DFT results

Q: What does r²SCAN give for Y₂Ir₂Si₂C in C2/m?
A: The Im ε_inter at ħω = 3 eV is 13 and the Im ε_inter at ħω = 5 eV is 9.2.

Q: What does r²SCAN give for Sc₂CuAu₃ in P4mm?
A: The Im ε_inter at ħω = 3 eV is 9.8 and the Im ε_inter at ħω = 5 eV is 9.4.

Task: estimate the r²SCAN result for Ti₅Si₂P in I4/mcm.
Answer: Im ε_inter at ħω = 3 eV 13 and Im ε_inter at ħω = 5 eV 9.0

Task: estimate the r2SCAN+rVV10 result for Y₈Ge₃PTe₄ in R3̄m.
Answer: Im ε_inter at ħω = 3 eV 8.6 and Im ε_inter at ħω = 5 eV 10

Q: What does r²SCAN give for TaFe₂Zn in Fm3̄m?
A: The Im ε_inter at ħω = 0.5 eV is 60, the Im ε_inter at ħω = 0.75 eV is 46, the Im ε_inter at ħω = 1 eV is 39, the Im ε_inter at ħω = 1.25 eV is 31, the Im ε_inter at ħω = 1.5 eV is 22 and the Im ε_inter at ħω = 2 eV is 16.

Q: What does r²SCAN give for LaCu5P3 in Cmcm?
A: The Im ε_inter at ħω = 3 eV is 15 and the Im ε_inter at ħω = 5 eV is 8.2.

Q: What does r²SCAN give for TiVMoGa in F4̄3m?
A: The Im ε_inter at ħω = 3 eV is 27 and the Im ε_inter at ħω = 5 eV is 12.

Task: estimate the r²SCAN result for Sr₂CaZn₆ in P6/mmm.
Answer: Im ε_inter at ħω = 0.5 eV 54, Im ε_inter at ħω = 0.75 eV 15, Im ε_inter at ħω = 1 eV 16, Im ε_inter at ħω = 1.25 eV 17, Im ε_inter at ħω = 1.5 eV 16 and Im ε_inter at ħω = 2 eV 5.6

Task: estimate the r²SCAN result for Sr3Ni2Sn4 in C2/m.
Answer: Im ε_inter at ħω = 0.5 eV 38, Im ε_inter at ħω = 0.75 eV 27, Im ε_inter at ħω = 1 eV 24, Im ε_inter at ħω = 1.25 eV 21, Im ε_inter at ħω = 1.5 eV 16 and Im ε_inter at ħω = 2 eV 13

Task: estimate the r²SCAN result for LaY₂Al in P4/mmm.
Answer: Im ε_inter at ħω = 0.5 eV 37, Im ε_inter at ħω = 0.75 eV 33, Im ε_inter at ħω = 1 eV 33, Im ε_inter at ħω = 1.25 eV 32, Im ε_inter at ħω = 1.5 eV 30 and Im ε_inter at ħω = 2 eV 20

Task: estimate the r2SCAN+rVV10 result for CaInBi in Pnma.
Answer: Im ε_inter at ħω = 0.5 eV 21, Im ε_inter at ħω = 0.75 eV 22, Im ε_inter at ħω = 1 eV 20, Im ε_inter at ħω = 1.25 eV 20, Im ε_inter at ħω = 1.5 eV 22 and Im ε_inter at ħω = 2 eV 23

Task: estimate the r²SCAN result for PtSbS in Pca2₁.
Answer: Im ε_inter at ħω = 3 eV 14 and Im ε_inter at ħω = 5 eV 9.4

Task: estimate the r²SCAN result for CaLaAl₂Si₂ in P3̄m1.
Answer: Im ε_inter at ħω = 0.5 eV 32, Im ε_inter at ħω = 0.75 eV 31, Im ε_inter at ħω = 1 eV 21, Im ε_inter at ħω = 1.25 eV 15, Im ε_inter at ħω = 1.5 eV 16 and Im ε_inter at ħω = 2 eV 16

Q: What does r²SCAN give for TiPtZn in Cmcm?
A: The Im ε_inter at ħω = 3 eV is 12 and the Im ε_inter at ħω = 5 eV is 13.

Task: estimate the r²SCAN result for TiCo2Al3 in P4/mmm.
Answer: Im ε_inter at ħω = 3 eV 12 and Im ε_inter at ħω = 5 eV 8.8

Q: What does r²SCAN give for Ni₂GaAl₂ in P3̄m1?
A: The Im ε_inter at ħω = 0.5 eV is 23, the Im ε_inter at ħω = 0.75 eV is 16, the Im ε_inter at ħω = 1 eV is 12, the Im ε_inter at ħω = 1.25 eV is 17, the Im ε_inter at ħω = 1.5 eV is 15 and the Im ε_inter at ħω = 2 eV is 16.

Q: What does r²SCAN give for Cu₄AgBi in F4̄3m?
A: The Im ε_inter at ħω = 0.5 eV is 87, the Im ε_inter at ħω = 0.75 eV is 65, the Im ε_inter at ħω = 1 eV is 93, the Im ε_inter at ħω = 1.25 eV is 59, the Im ε_inter at ħω = 1.5 eV is 23 and the Im ε_inter at ħω = 2 eV is 18.

Q: What does r²SCAN give for Mn2VSn in Fm-3m?
A: The Im ε_inter at ħω = 3 eV is 18 and the Im ε_inter at ħω = 5 eV is 8.5.

Task: estimate the r²SCAN result for BaMgAg₂Au in Imm2.
Answer: Im ε_inter at ħω = 0.5 eV 51, Im ε_inter at ħω = 0.75 eV 56, Im ε_inter at ħω = 1 eV 47, Im ε_inter at ħω = 1.25 eV 26, Im ε_inter at ħω = 1.5 eV 15 and Im ε_inter at ħω = 2 eV 9.4

Q: What does r²SCAN give for Zr2PdH2 in I4/mmm?
A: The Im ε_inter at ħω = 3 eV is 8.1 and the Im ε_inter at ħω = 5 eV is 10.

Q: What does r²SCAN give for CaPt₄Si₁₂ in Im3̄?
A: The Im ε_inter at ħω = 0.5 eV is 139, the Im ε_inter at ħω = 0.75 eV is 64, the Im ε_inter at ħω = 1 eV is 49, the Im ε_inter at ħω = 1.25 eV is 28, the Im ε_inter at ħω = 1.5 eV is 15 and the Im ε_inter at ħω = 2 eV is 9.4.

Q: What does r²SCAN give for Nb₆C₅O in C2/m?
A: The Im ε_inter at ħω = 0.5 eV is 98, the Im ε_inter at ħω = 0.75 eV is 60, the Im ε_inter at ħω = 1 eV is 45, the Im ε_inter at ħω = 1.25 eV is 39, the Im ε_inter at ħω = 1.5 eV is 29 and the Im ε_inter at ħω = 2 eV is 18.

Q: What does r²SCAN give for Zn3In5 in Cmmm?
A: The Im ε_inter at ħω = 3 eV is 3.8 and the Im ε_inter at ħω = 5 eV is 0.80.

Q: What does r²SCAN give for La2AgAu2 in P4/mbm?
A: The Im ε_inter at ħω = 3 eV is 6.3 and the Im ε_inter at ħω = 5 eV is 6.8.